DFT results

DFT-r2SCAN predicts that RuFeMgP2 in I-4m2 has an absorption of a small sphere in water (400 to 700 nm) of 15 μm²/μm³ and an absorption of a small sphere in water (700 to 1350 nm) of 6.3 μm²/μm³.
r2SCAN+rVV10 predicts that Sc2CF2 in P-3m1 has a calculated least direct gap of 1.70 eV.
DFT-r2SCAN gives Cs3N4H12F3 in I-43d a highest polar longitudinal frequency of 3404 cm-1.
DFT-HSE06 predicts that Mn3Cu3O8 spinel in P4_332 has a sizes of the largest moments within atomic spheres (Mn) of 2.87 μB, a sizes of the largest moments within atomic spheres (Cu) of 0.72 μB and a sizes of the largest moments within atomic spheres (O) of 0.13 μB.
DFT-r2SCAN gives RuMoNb in P4/nmm an interband ε2 (0.5 eV) of 69, an interband ε2 (0.75 eV) of 55, an interband ε2 (1 eV) of 58, an interband ε2 (1.25 eV) of 43, an interband ε2 (1.5 eV) of 53 and an interband ε2 (2 eV) of 46.
a dielectric-dependent hybrid + SOC predicts that the β-Al0.5Ga1.5O3/β-Al0.25In0.25Ga1.5O3 heterojunction (substrate: β-Al0.5Ga1.5O3(−201)) (remark: this method failed a lab check: barrier for holes) has a hole barrier from the first layer into the second of -0.142 eV.
DFT-r2SCAN predicts that Au2ScLa2 in P4/mbm has a mean Bader basin volume (La) of 23.8 Å³, a mean Bader basin volume (Sc) of 21.7 Å³ and a mean Bader basin volume (Au) of 32.8 Å³.
DFT-r2SCAN gives ScSi4B18C in C2/m (at 600 K) a lattice thermal conductivity within one 100 nm grain (a) of 5.2 W/(m K), a lattice thermal conductivity within one 100 nm grain (b) of 4.1 W/(m K) and a lattice thermal conductivity within one 100 nm grain (c) of 5.1 W/(m K).
Experiment gives unstrained CdGeP2 (chalcopyrite, I-42d) a band gap of 1.8 eV (298 K). DFT-PBEsol gives chalcopyrite cadmium germanium phosphide in I-42d (-3% biaxial strain in (110), no Poisson relaxation) a calculated smallest direct gap of 0.992 eV.
DFT-r2SCAN gives Mg14HfZn in Amm2 a quadrupole coupling size (Zn) of 17.3 MHz and a highest NQR line (Zn) of 5.19 MHz.
SevenNet-0 (machine-learned potential) gives SnPdBa in P2_13 (remark: without LO-TO splitting) a highest zone-center phonon of 169 cm⁻¹.
DFT-r2SCAN predicts that BiNiZr3 in P2_1/m has a resistivity times mean free path along worst axis of 46.4 ×10⁻¹⁶ Ω m².
DFT-r2SCAN gives Mn2Er in P6_3/mmc a states at the Fermi level of 0.75 per eV per atom.
DFT-r2SCAN predicts that NiHf6P2 in P-62m has a bulk modulus of 151 GPa.
DFT-HSE06 predicts that the In5Pt(100) surface in I4/mcm (10.5 Å thick layer) (remark: doubtful: it includes the strain energy of another functional's geometry) has a surface energy of 0.6 J/m².
an optimally tuned hybrid (PBE-based, with a spin-orbit correction) predicts that Ba3Si2As4 in C2/c has a calculated excess of the least direct gap over the band gap, by the optimally tuned hybrid of 0.11 eV.
DFT-r2SCAN gives Al2NiLa8 in C2/m a mean Bader basin volume (La) of 29.3 Å³, a mean Bader basin volume (Ni) of 26.1 Å³ and a mean Bader basin volume (Al) of 35.0 Å³.
r2SCAN-L predicts that ZnRhZrMg in F-43m has a formation energy of -0.5 eV per atom.
DFT-r2SCAN predicts that CeCm4N5 in R-3m has a states at the Fermi level per eV per atom of its element (Ce 5d) of 0.17, a states at the Fermi level per eV per atom of its element (Ce 4f) of 1.17, a states at the Fermi level per eV per atom of its element (Cm 6d) of 0.10, a states at the Fermi level per eV per atom of its element (Cm 5f) of 0.025 and a states at the Fermi level per eV per atom of its element (N 2p) of 0.031.
DFT-r2SCAN predicts that Ba3Si6O9N4 in P3 has a formation energy of -2.6 eV per atom.
DFT-r2SCAN predicts that GaZn2Rh4Mg in P4/mmm has a colour CIELAB (L*) of 75, a colour CIELAB (a*) of -1, a colour CIELAB (b*) of -2 and a colour CIELAB (C*) of 2.
DFT-r2SCAN predicts that thortveitite (scandium disilicate) in C2/m has a distance to the next valence band of 0.03 eV.
DFT-r2SCAN gives Zn5Sc in P6/mmm a mean Bader basin volume (Sc) of 13.0 Å³ and a mean Bader basin volume (Zn) of 16.1 Å³.
DFT-r2SCAN gives Nb2B in I4/mcm a magnetic moment of 0.0 μB per atom.
DFT-r2SCAN predicts that AlAu4 in Cmmm has a permittivity at 633 nm (ε1) of -18 and a permittivity at 633 nm (ε2) of 11.
HSEsol gives the In3Rh2(0001) surface in P-3m1 (5.5 Å thick layer) a density of states within about 0.2 eV of the Fermi level of 0.403 states/eV per atom.
DFT-HSE06 predicts that the (11-20) surface of AgCuAl4 in P3m1 (4.2 Å film) (remark: doubtful: the cells may differ in a second way, such as a distortion that only some of them made, so their differences needn't come from the stated change) has a work function of 4.2 eV.
DFT-HSE06 gives C18H20N2O4S2 in P-1 a calculated least direct gap of 4.12 eV and a calculated band gap with spin-orbit coupling of 3.94 eV.
DFT-r2SCAN gives Pt4PdBa2As3 in P-4m2 a unscreened plasma energy of free electrons of 3.62 eV, a least unscreened plasma energy over polarisations of 2.58 eV, a lowest plasmon of 12.65 eV, a sunlight absorbed by an opaque piece of 49 %, a daylight through a 10 nm film of 33 % and a width of hyperbolic range of 0.00 eV.
r2SCAN+rVV10 shifted to the HSE06 gap gives HfHgCl6 in R-3 an onset of direct absorption at 1 per μm of 3.65 eV, a calculated onset above band gap of 0.23 eV, an onset of direct absorption at 10 per μm of 4.14 eV, a direct absorption at 589 nm of 0.00 per μm and an efficiency of an ideal solar cell 0.5 μm thick by direct absorption of 0.8 %.
DFT-r2SCAN gives Ra2Cu2NpS5 in C2/m an electron density of states mass of 7.7 m_e, an effective density of conduction states at 300 K of 5.4e+20 per cm³, a distance to the next conduction band of its spin of 0.01 eV, a hole mass of 1.3 m_e, a hole density of states mass of 1.7 m_e and an effective density of valence states at 300 K of 5.6e+19 per cm³.
DFT-r2SCAN gives Bi2Ga2Au5 in P-1 an electrons per atom (filled shells, Au 5d) of 9.6, a band centre from the Fermi level (filled shells, Au 5d) of -4.84 eV, an electrons per atom (filled shells, Ga 4s) of 1.4, a band centre from the Fermi level (filled shells, Ga 4s) of -6.75 eV, an electrons per atom (filled shells, Ga 4p) of 2.4 and a band centre from the Fermi level (filled shells, Ga 4p) of -3.85 eV.